Calculated properties

MACE-MPA-0 (machine-learned potential) gives Zn3Al5 (R-3m) a volume of the conventional unit cell (hexagonal axes, Z = 3) of 386.7 Å³. optB86b-vdW predicts that L12 PdCu3 (Pm-3m) has a volume of the conventional unit cell of 50.16 Å³ and a number of atoms in the cell of 4. DFT-PBEsol predicts that Al8As3PSb4 (I-4m2) has a volume of the conventional unit cell of 820.3 Å³ and a number of formula units Z of 2. DFT-r2SCAN predicts that Cu2MnHfS4 (I-42m) has a volume of the conventional unit cell (16 atoms) of 323.0 Å³ and a volume per atom of 20.19 Å³. DFT-r2SCAN predicts that Zr3O (P6322) has a volume of the conventional unit cell of 143.7 Å³ and a number of formula units Z of 2. MACE-MPA-0 (machine-learned potential) gives InGaTe2 (I222) a volume of the conventional unit cell (16 atoms) of 500.6 Å³. DFT-r2SCAN predicts that Ag3Sb (Pmmn) has a volume of the conventional unit cell of 155.7 Å³ and a number of formula units Z of 2. DFT-HSE06 gives Rb2Al2Se3S (P1) a volume of the conventional unit cell of 256.0 Å³ and a number of atoms in the cell of 8.